Computed values

| Crystal | Space group | System | Functional | Remark | Result |
|---|---|---|---|---|---|
| La2Ag2O2TeS | P4mm | - | r²SCAN | - | avg. Bader charge (Ag) 0.23 e; avg. Bader charge (La) 2.05 e; avg. Bader charge (O) -1.35 e; avg. Bader charge (Te) -0.82 e; avg. Bader charge (S) -1.05 e |
| α-PbO2-type magnesium fluoride | - | - | r²SCAN | - | one-dimensional rms displacement of Mg atoms at 298 K 0.076 angstrom; one-dimensional rms displacement of F atoms at 298 K 0.089 angstrom |
| MoFeCoSi | F-43m | - | r²SCAN+rVV10 | - | volume per atom 11.9 Å^3/atom |
| Cs2Ni3F8 | C2/m | - | r²SCAN+U | - | total magnetic moment per atom 0.15 μB per atom |
| VIrPtZn | P4mm | - | r²SCAN | - | real dielectric function ε_1(633 nm) -4.3; Im(ε) at 633 nm 32 |
| 2H-BaNiO3 | P63/mmc | N on O's site | r²SCAN with HSE06 band edges | - | zero-phonon line for hole capture in charge state -1 2.55 eV; relaxation energy for hole capture in charge state -1 0.55 eV; average phonon energy ⟨ħω⟩ for hole trapping at a defect of charge -1 45 meV; lower bound on the Huang–Rhys factor S for hole capture in charge state -1 12.1; classical barrier for nonradiative hole capture in charge state -1 1.84 eV; peak emission energy E_em for hole capture at charge -1 (if radiative) 2.01 eV |
| Cu5Au6Sb | P2/m | - | r²SCAN | - | Drude plasma frequency 5.62 eV; √⟨v_F²⟩ 8.14 ×10⁵ m/s; resistivity–mean free path product (ρλ) 13.3 ×10⁻¹⁶ Ω m²; minimum unscreened plasma frequency 5.41 eV; largest principal plasma frequency 5.84 eV; figure of merit ρλ along the optimal transport axis 12.7 ×10⁻¹⁶ Ω m² |
| InGa6Sn2 | C2/m | - | r²SCAN | - | absorption cross section per particle volume (C_abs/V) for a small sphere immersed in water, 400 to 700 nm 6.4 μm²/μm³; absorption cross section per particle volume (C_abs/V) for a small sphere immersed in water, 700 to 1350 nm 1.8 μm²/μm³ |
| Pb3MnBr6Cl2 | C2/m | - | r²SCAN+U+rVV10 | - | EFG V_zz (Mn) -0.79 ×10²¹ V/m²; EFG asymmetry parameter η at the Mn site 0.81; magnitude of the Mn quadrupole coupling constant 6.30 MHz; Mn NQR frequency ν_NQR (highest line) 1.72 MHz; EFG V_zz (Cl) -6.96 ×10²¹ V/m²; EFG asymmetry parameter η at the Cl site 0.86 |
| KCdScCl6 | P-31c | - | r²SCAN+rVV10 | - | distance to the convex hull 10 meV atom⁻¹; atomisation energy per atom 3.71 eV atom⁻¹; ρ_calc 2.68 g/cm^3 |
| K2AlF5·H2O | Cmcm | - | r²SCAN | - | distance to the convex hull 0.0 meV atom⁻¹; atomisation energy per atom 4.42 eV atom⁻¹; ρ_calc 2.68 g/cm^3 |
| TbHoSi2O7 | C2 | - | r²SCAN shifted to the HSE06 gap | 4f levels left out | direct absorption onset at α = 1 μm⁻¹ 7.23 eV; theoretical optical absorption onset relative to E_g 0.71 eV; direct absorption onset at α = 10 μm⁻¹ 7.71 eV; direct absorption coefficient at 589 nm 0.00 per μm; limiting efficiency of a 0.5-micrometre-thick solar cell based on the direct absorption spectrum 0.0 % |